Computed values

hexagonal diamond Si [P63/mmc] / DFT-HSE06 / conventional cell volume (4 atoms): 80.44 Å³ / volume per atom: 20.11 Å³
triclinic Ni1 V5 [P-1] / MACE-MPA-0 (machine-learned potential) / unit cell volume: 78.01 Å³ / number of atoms in the cell: 6
cubic Hg3 Mg1 S4 [P-43m] / PET-OMAD-S (machine-learned potential) / conventional cell volume (8 atoms): 196.3 Å³
SiSbSe3 [R-3] / r2SCAN+D3(BJ) / volume of the conventional unit cell (hexagonal axes): 790.5 Å³ / number of formula units Z: 6
TiMo3S2Se6 [P3m1] / rVV10 / conventional cell volume (Z = 1): 250.9 Å³
hexagonal C1 F1 Hg1 O3 Rb1 [P-6] / DFT-r2SCAN / conventional cell volume: 112.0 Å³ / number of atoms in the cell: 7
K3Mn2Br5Cl2 [I4/mmm] / r2SCAN+U+rVV10 / unit-cell volume: 724.1 Å³ / number of atoms in the cell: 24
orthorhombic Nb1 S2 [Cmcm] / r2SCAN+D3(BJ) / volume of the conventional unit cell: 229.1 Å³ / number of formula units Z: 4 / volume per atom: 19.09 Å³